Calculated properties

Crystal & Symmetry & Method & Remark & Result \\
\hline
NbMnFe & Imma & r2SCAN meta-GGA & - & elastic constant (C11) 266 GPa; elastic constant (C12) 75.3 GPa; elastic constant (C13) 99.4 GPa; elastic constant (C22) 294 GPa; elastic constant (C23) 77.2 GPa; elastic constant (C33) 260 GPa \\
AlGaTeO6 & P4_2nm & r2SCAN meta-GGA & - & elastic constant (C11) 305 GPa; elastic constant (C12) 174 GPa; elastic constant (C13) 144 GPa; elastic constant (C33) 488 GPa; elastic constant (C44) 134 GPa; elastic constant (C66) 217 GPa \\
AlPtScSi & C2/m & r2SCAN meta-GGA & - & elastic constant (C44) 96.3 GPa; elastic constant (C55) 69.1 GPa; elastic constant (C66) 70.6 GPa; elastic constant (C15) 2.5 GPa; elastic constant (C25) 6.3 GPa; elastic constant (C35) 13.3 GPa \\
BaCaO4 & P-1 & r2SCAN meta-GGA & - & elastic constant (C45) -4.1 GPa; elastic constant (C46) -3.5 GPa; elastic constant (C56) -3.3 GPa \\
o-SiP2 & Pbam & r2SCAN+rVV10 & - & elastic constant (C11) 29.2 GPa; elastic constant (C12) 7.1 GPa; elastic constant (C13) 15.4 GPa; elastic constant (C22) 31.2 GPa; elastic constant (C23) 8.1 GPa; elastic constant (C33) 181 GPa \\
SnBi2S4 & C2/m & r2SCAN+rVV10 & elastically unstable & elastic constant (C44) 1.2 GPa; elastic constant (C55) 22.4 GPa; elastic constant (C66) 32.2 GPa; elastic constant (C15) -2.8 GPa; elastic constant (C25) 2.1 GPa; elastic constant (C35) -0.6 GPa \\
MgBaSiO4 & P6_3 & r2SCAN meta-GGA & - & elastic constant (C11) 128 GPa; elastic constant (C12) 65.5 GPa; elastic constant (C13) 48.8 GPa; elastic constant (C33) 123 GPa; elastic constant (C44) 38.1 GPa \\
Ag5LaBa2S6 & C2/m & r2SCAN meta-GGA & - & elastic constant (C11) 74.3 GPa; elastic constant (C12) 39.5 GPa; elastic constant (C13) 39.6 GPa; elastic constant (C22) 96.6 GPa; elastic constant (C23) 36.0 GPa; elastic constant (C33) 104 GPa \\
BaMg3TiN4 & Cm & r2SCAN meta-GGA & - & elastic constant (C11) 181 GPa; elastic constant (C12) 84.8 GPa; elastic constant (C13) 59.9 GPa; elastic constant (C22) 221 GPa; elastic constant (C23) 79.2 GPa; elastic constant (C33) 186 GPa \\
Ca2MgIn9 & P4/mmm & r2SCAN meta-GGA & - & elastic constant (C11) 61.8 GPa; elastic constant (C12) 31.0 GPa; elastic constant (C13) 34.4 GPa; elastic constant (C33) 59.4 GPa; elastic constant (C44) 19.7 GPa; elastic constant (C66) 20.2 GPa \\
Ag2AsPSe4 & P1 & r2SCAN+rVV10 & - & elastic constant (C24) 4.5 GPa; elastic constant (C25) 2.8 GPa; elastic constant (C26) -1.7 GPa; elastic constant (C34) 0.0 GPa; elastic constant (C35) -0.3 GPa; elastic constant (C36) -4.2 GPa \\
Al2Ag4Sr3 & C2/m & r2SCAN meta-GGA & - & elastic constant (C46) -4.8 GPa \\